First-principles data

[r²SCAN] germanium carbide in R3m, no. 160, constrained to the SiC lattice: mean nearest-neighbour distance = 1.885 Å, average of the 4 shortest interatomic distances from the Ge site = 1.886 Å
[r²SCAN+U] natalyite (NaVSi2O6), at 300 kelvin: phonon frequency below which 50% of the heat is carried for a grain size of 100 nm = 115 1/cm, phonon frequency below which 90% of the heat is carried for a grain size of 100 nm = 335 1/cm
[r²SCAN] ErSb/InGaP2(110) stack: γ_int = 0.34 J/m²
[r²SCAN] Pt4Cu4Be8H in P4/mmm, no spin: enthalpy of formation = -0.4 eV/atom